BaLa4Ti4O15 (P3c1) / r2SCAN shifted to the HSE06 gap / onset of direct absorption at 1 per μm: 4.57 eV / computed onset above band gap: 0.03 eV / onset of direct absorption at 10 per μm: 4.87 eV / direct absorption at 589 nm: 0.00 per μm / efficiency of an ideal solar cell 0.5 μm thick by direct absorption: 0.0 %